DFT results

## Ag2ThF6 [P-62m]
r²SCAN+rVV10 results
magnetic moment: 0.00 μB/formula unit

## Pt2MnGa [Fm-3m]
r2SCAN results
remark: another spin order may be lower
magnetic moment: 4.42 μB/formula unit